First-principles data

* InB₄P₃N₂ (#160): DFT (LDA) average DOS within approximately ±0.2 eV of the Fermi level 0.128 states/eV per atom
* C₁₁H₁₅BF₂(110) (#2): r2SCAN+rVV10 surface energy σ 0.2 J/m²